Formula  Symmetry  Theory  Result
trigonal Mg(N<sub>3</sub>)<sub>2</sub>  P-3m1, trigonal  r2SCAN+rVV10  total magnetic moment 0.00 μB/formula unit
tetragonal NaInSe<sub>2</sub>  I-42d, tetragonal  r²SCAN  magnetic moment per formula unit 0.00 μB
RbSbF6  R-3  r²SCAN  magnetic moment per formula unit 0.00 μB
ZnPt2Ru3O12  Cmm2  r²SCAN  net moment 1.23 μB/formula unit
tetragonal Fe<sub>31</sub>Pd<sub>32</sub>Sb  I4/mmm, tetragonal  r²SCAN  net moment per formula unit 108.46 μB
InGaAs2  Pmn21  r2SCAN+rVV10  total magnetic moment per formula unit 0.00 μB
rhombohedral Nb<sub>4</sub>Re  R-3m, rhombohedral  r²SCAN  magnetic moment 0.00 μB/formula unit
rhombohedral CaCl<sub>2</sub>  R-3m, rhombohedral  r2SCAN+rVV10  net moment 0.00 μB/formula unit